First-principles data

With HSE06, we obtain for Cd$_2$In$_2$Li$_2$SeTe$_5$ (space group P1) a computed energy band gap of 1.88 eV.
Calculations on an interstitial H atom in BiO$_6$SbSn (space group P$\bar{3}$1c) (defect formation energy minimized over growth conditions) with r2SCAN with HSE06 band edges yield a defect formation energy E^f for a mid-gap Fermi level of 0.24 eV.